Computed values

[r²SCAN+SOC] Mn2IrSi (space group F-43m): Ir orbital moment for magnetization along [1 1̄ 1] = -0.027 Bohr magnetons